DFT results

Ca2SnO4 in Cmce by HSE06 -> unit-cell volume 379.1 Å³, number of atoms in the cell 28, volume per atom 13.54 Å³
Pd2Zn3 in P-3m1 by SevenNet-0 (machine-learned potential) -> unit-cell volume (5 atoms) 82.77 Å³
CaHg2 in #12 by r²SCAN-L (remark: doubtful) -> unit-cell volume (12 atoms) 309.1 Å³, volume per atom 25.76 Å³
HT-LiCoO2 by RPBE -> unit-cell volume (hexagonal axes, Z = 3) 101.8 Å³, volume per atom 8.485 Å³
NS3F in #7 by r²SCAN+D3(BJ) -> unit-cell volume 195.0 Å³, number of atoms in the cell 10
InGa6As7 in #160 by HSE06 -> unit-cell volume (hexagonal axes, Z = 3) 990.7 Å³
Cu3RuO5 in P-1 by r2SCAN -> unit-cell volume (Z = 2) 195.1 Å³, volume per atom 10.84 Å³
MgIr3 in Imm2 by mBEEF -> unit-cell volume (8 atoms) 110.8 Å³, volume per atom 13.85 Å³